{"formula": "double perovskite WMnBa2O6", "case": "neutral oxygen vacancy, O-rich", "xc": "r2SCAN+U", "formation enthalpy [eV]": 5.71}
{"formula": "TiNb2WAl12", "sg": "Cmm2", "case": "neutral Nb vacancy (site 2 of 2), 48-atom cell, from the pure elements", "xc": "HSE06", "remark": "doubtful: it includes the strain energy of another functional's geometry", "formation enthalpy [eV]": 2.86}